{"compound": "orthorhombic vanadium(V) oxide", "space_group": "Pmmn", "method": "G₀W₀@r2SCAN", "remark": "or more", "largest principal electron effective mass (G₀W₀) [m_0]": 50}